Calculations on Nb3Pt2Zr3 (R32) with r2SCAN-L yield a unit cell volume (hexagonal axes) of 450.5 Å³, a number of atoms in the cell of 24 and a volume per atom of 18.77 Å³.
Calculations on rock-salt BaTe (Fm-3m) with PBEsol yield a unit cell volume (8 atoms) of 335.6 Å³.
Calculations on MnMoZr (Imma) with r2SCAN yield a unit cell volume (Z = 4) of 203.3 Å³.
Calculations on CaCu2Si2 (I4/mmm) with SevenNet-l3i5 (machine-learned potential) yield a volume of the unit cell (Z = 2) of 163.0 Å³.
With r2SCAN, we obtain for Ni3P2SiTi3 (P-62m) a conventional cell volume of 112.5 Å³ and a number of formula units Z of 1.
Calculations on Ge4Ni2Pt (R-3m) with PET-OMat-S (machine-learned potential) yield a unit cell volume (hexagonal axes, Z = 3) of 329.6 Å³.
With PBE, we obtain for SrNi2Ge2 (I4/mmm) a cell volume of 182.5 Å³ and a number of formula units Z of 2.
With LAK, we obtain for Mg4RhAg (P4/mmm) a unit cell volume of 110.6 Å³ and a number of atoms in the cell of 6.
With HSE06, we obtain for fluorite CaF2 a volume of the conventional unit cell (Z = 4) of 163.5 Å³.
Calculations on Ag3KNb4O12 (Pm) with r2SCAN yield a cell volume V (20 atoms) of 249.8 Å³.
Calculations on SeZn (P42/mnm) with r2SCAN yield a unit-cell volume of 191.2 Å³, a number of formula units Z of 4 and a volume per atom of 23.90 Å³.
Calculations on Bi2CaO6Sr (R3) with PET-MAD-S 1.6 (machine-learned potential) yield a unit cell volume (hexagonal axes) of 456.3 Å³ and a number of formula units Z of 3.
With r2SCAN, we obtain for Ta2VW (Fm-3m) a conventional cell volume of 265.6 Å³, a number of atoms in the cell of 16 and a volume per atom of 16.60 Å³.
Calculations on CsCuInSe2 (Cmme) with r2SCAN+SOC yield a unit cell volume (Z = 4) of 622.8 Å³.
With MACE-MPA-0 (machine-learned potential), we obtain for NbP2Ta (P-6m2) a unit cell volume of 61.92 Å³, a number of formula units Z of 1 and a volume per atom of 15.48 Å³.
Calculations on rhombohedral S with HSEsol yield a volume of the unit cell (hexagonal axes) of 437.6 Å³ and a number of atoms in the cell of 18.